Computed values

MgFeF₄ (space group No. 65) by r²SCAN+U → net moment 0.00 μB/formula unit
K₆S₅ (space group No. 157) by HSEsol → total spin moment per formula unit 0.00 μB
CaFe4Sb12 (space group Im-3) by PBE0 (remark: in its own antiferromagnetic order) → M_tot per f.u. 0.00 μB
CaCu5-type LaNi₅ (space group No. 191) by WC → magnetic moment 1.12 μB/formula unit